Simulation summary

DFT-r2SCAN run on CsMgAlF6 [Imma] finished: centroid of the occupied Cs p-projected density of states = -4.38 eV, width of the gap just above the cesium p band = 0.00 eV
r2SCAN+rVV10 run on Cs2KScCl6 [R3] finished: centroid of the occupied Cs p-projected density of states = -5.93 eV